Be2Zn (Fd-3m) by DFT (r2SCAN) -> cell volume V 235.6 Å³, number of formula units Z 8, volume per atom 9.818 Å³
rock-salt LaP by r²SCAN+rVV10 -> unit cell volume 221.5 Å³, number of atoms in the cell 8
AgCuPt6Zn (Fmm2) by hybrid DFT (HSE06) -> cell volume 535.5 Å³, number of formula units Z 4, volume per atom 14.87 Å³
Pb6ZnTe7 (I4/mmm) by MACE-MPA-0 (machine-learned potential) -> cell volume (28 atoms) 960.1 Å³
BaAu5 (P6/mmm) by DFT (r2SCAN) -> unit cell volume 133.6 Å³, number of atoms in the cell 6
PdPt6Sn4 (P3m1) by DFT-PBEsol -> volume of the conventional unit cell 194.0 Å³, number of formula units Z 1
Ru3Si2Zn (P4/mmm) by MACE-MPA-0 (machine-learned potential) -> cell volume V 77.95 Å³, number of formula units Z 1, volume per atom 12.99 Å³
AuMgP (P63/mmc) by DFT (r2SCAN) -> unit cell volume 109.1 Å³, number of formula units Z 2
N6Ti5Zr (C2/m) by DFT-PBE -> unit cell volume (Z = 2) 241.1 Å³, volume per atom 10.05 Å³
WVCSi (Pmm2) by PET-MAD-S 1.6 (machine-learned potential) -> unit cell volume (Z = 1) 50.03 Å³
Au3PY (I4mm) by DFT-PBEsol -> unit cell volume (Z = 2) 189.8 Å³
Ba2CuPd3Zn4 (C222) by hybrid DFT (HSE06) -> volume of the unit cell (Z = 2) 431.5 Å³
Ni3Se4Tl2 (Fmmm) by DFT (r2SCAN) -> unit cell volume 814.1 Å³, number of formula units Z 4
GaN4Na4V (P21/c) by DFT (r2SCAN) -> volume of the conventional unit cell (Z = 4) 583.2 Å³, volume per atom 14.58 Å³
BF5Pb (Pmn21) by SevenNet-0 (machine-learned potential) -> unit-cell volume 184.9 Å³, number of formula units Z 2, volume per atom 13.20 Å³
PtSSe (P3m1) by DFT (r2SCAN) -> unit cell volume 64.74 Å³, number of atoms in the cell 3